At the r2SCAN+SOC level, C₁₃H₁₃NO [#2] shows a valence-band spin splitting of 0.00 meV, a valence-band spin-splitting constant of 0.00 eV Å, a conduction band spin-splitting energy of 0.00 meV and a SOC-induced spin-splitting parameter α (conduction band) of 0.00 eV Å.

At the OFR2 level, Ca2ZnNi2 [Immm] (+0.8% biaxial strain in the (100) plane) shows a N(E) within ~0.2 eV of E_F of 0.516 states/eV per atom, a ΔE vs. the undeformed cell of 0.476 meV atom⁻¹ and a half-trace of the in-plane stress tensor (compression negative) of 0.690 GPa.

At the r2SCAN+rVV10 level, a neutral vacant Pt site in Pt₂Te₃ [#166] (Pt-rich growth conditions, 6c site at fractional coordinates (0, 0, 0.15)) shows an unrelaxed E_form of 2.38 eV and a ΔM_tot of 0.0 μ_B.

At the DFT-r2SCAN level, Cu₄PtPd [#63] shows a Pd-site V_zz of 2.60 ×10²¹ V/m², a (V_xx − V_yy)/V_zz at the Pd site of 0.05, an absolute value of eQV_zz/h at the palladium nucleus of 41.5 MHz and a highest nuclear quadrupole resonance frequency of palladium of 12.4 MHz.

At the DFT-PBEsol level, AuGaTe₂ [#166] shows a volume of 23.6 Å3/atom.

According to DFT-r2SCAN, Ba₃K₂O₄ [#166] has a G of 24 GPa and a Young's modulus of 60 GPa.

At the DFT-r2SCAN level, Rb2Si2O5 [C2/c] shows an average QTAIM atomic volume of Rb of 28.1 Å3, an average QTAIM atomic volume of Si of 2.8 Å3 and an average QTAIM atomic volume of O of 18.9 Å3.

According to PET-OMat-S (machine-learned potential), Ti3NbCu2 [P4/mmm] has a bulk modulus B of 122 GPa.

At the DFT-PBEsol level, MoNb₇ [#139] (remark: without LO-TO splitting) shows an ω_max(Γ) of 233 cm⁻¹.

At the DFT-r2SCAN level, a neutral vacant Pd site in tetragonal PdF₂ (Pd-rich) shows an unrelaxed E_form of 3.27 eV and a ΔM_tot of 2 μ_B.

According to r2SCAN+U, Mn₂V₃SbP₆O₂₄ [#1] has an elastic constant C24 of 1.9 GPa, an elastic constant C25 of 8.8 GPa, an elastic constant C26 of -3.1 GPa, an elastic constant C34 of -7.1 GPa, an elastic constant C35 of 13.3 GPa and an elastic constant C36 of 7.0 GPa.

At the DFT-r2SCAN level, SnMgCa₂ [#123] shows a volume of 28.4 Å3/atom.

At the DFT-r2SCAN level, TiBiTeO₆ [#163] shows an unsigned on-site spin magnetic moment (Ti, w/ SOC) of 0.16 μ_B.

At the MACE-MPA-0 (machine-learned potential) level, BiIn₄ [#164] (under uniaxial strain of -0.8% in the [11̄00] direction) shows a minimum optical phonon frequency ω_min at the Γ point (imaginary modes negative) of 11.68 cm⁻¹.

According to DFT-r2SCAN, TbSnGe [Cmcm] has a volume of 23.9 Å3/atom.

At the r2SCAN+rVV10 level, amorphous 76.5SiO₂-19.1B₂O₃-4.3Al₂O₃ (mol%) (remark: a learned potential made the glass) shows a high-frequency relative permittivity (ε_∞) of 2.17 and an ε(0) of 3.88.

According to r2SCAN+U, FeYBa₂O₅ [#36] has an average Ba Bader charge of 1.55 e, an average Y Bader charge of 2.15 e, an average Fe Bader charge of 1.72 e and an average O Bader charge of -1.39 e.

According to DFT-r2SCAN, Al₄Ge [#166] has a formation energy from the elements of 0.13 eV/atom.

At the DFT-r2SCAN level, Ba3Rh4Ga4 [I-43m] shows an electronic DOS at the Fermi energy of 0.77 per eV per atom.

According to r2SCAN+rVV10 and r2SCAN, CaSb2O4 [C2/m] has an electron Fröhlich coupling constant of 2.30, a polaron binding energy for electrons of 144 meV, a dimensionless Fröhlich hole–phonon coupling constant of 2.97, a hole polaron binding energy of 187 meV and an effective longitudinal optical phonon frequency of 61 meV.

According to DFT-r2SCAN, Ni₂BaGe [#59] has an elastic constant C11 of 167 GPa, an elastic constant C12 of 39.0 GPa, an elastic constant C13 of 35.0 GPa, an elastic constant C22 of 111 GPa, an elastic constant C23 of 47.2 GPa and an elastic constant C33 of 88.0 GPa.

At the DFT-HSE06 level, GaNiCo₂Y₄ [#25] (remark: doubtful: it includes the strain energy of another functional's geometry) shows a formation energy from the elements of -0.15 eV/atom.

At the r2SCAN+rVV10 level, C2/m Ca3V2O8(201) on I-42m Cu2CdSnS4(103) shows a work of separation of 0.85 J m⁻², a shortest distance across the interface of 2.03 Å and an interfacial dipole of -0.97 eV.

According to r2SCAN with HSE06 band edges, Hf on Sm's site in Sm(SeO3)Cl [Pnma] (in equilibrium with the phases into which the crystal would decompose) (remark: further charges may be stable) has an E_f(q = 0, E_F = E_VBM) of 2.74 eV and an E_f(q = -1, E_F = E_VBM) of 6.61 eV.

According to DFT-r2SCAN, Cr₅B₃(103) [#140] (spin-restricted) has an E_surf of 3.77 J m⁻².

According to DFT-HSE06, ScCoCsSe₃ [#63] has a calculated bandgap energy of 2.11 eV.

According to DFT-r2SCAN, NbRh [P4/mmm] (+3.6% shear strain between [100] and [001]) has a minimum optical phonon frequency ω_min at the Γ point (imaginary modes negative) of 148.4 cm⁻¹.

According to DFT-r2SCAN, Ga₂Mg₂Cu₂Cs₄Se₅S₃(100) [#5] has an E_surf of 0.29 J m⁻².

According to r2SCAN+rVV10, Bi₂Sb₄Te₃ [#164] has a volume of 33.1 Å3/atom.

At the PET-OMat-S (machine-learned potential) level, Nb₂CoLaO₇Cl [#123] shows a bulk modulus B of 135 GPa.

At the DFT-r2SCAN level, Al₃MoTi₂ [#65] shows a formation energy from the elements of -0.39 eV/atom.

At the DFT-r2SCAN level, NaAu(IO3)4 [P21/c] shows an electron effective mass of 7.20 m₀.